First-principles data

At the r2SCAN level, Mg16Hf7TaO32 [C2/m, monoclinic] (remark: the magnetic order is undecided) shows a total magnetic moment of 1.00 μB/formula unit.
At the r2SCAN level, KCuS [Pnma, orthorhombic] shows a total magnetic moment of 0.00 μB/formula unit.